Simulation summary

amorphous Sb34Ge17Se49
functional: r2SCAN+rVV10
remark: a learned potential made the glass
material density: 5.18 g/cm3

Ti2Re in I4/mmm
functional: r²SCAN
D_calc: 9.73 g/cm3
energy above the lowest-energy combination of other phases: 19 meV per atom
atomization energy per atom: 5.96 eV atom⁻¹
density of states at the Fermi energy: 0.55 per eV per atom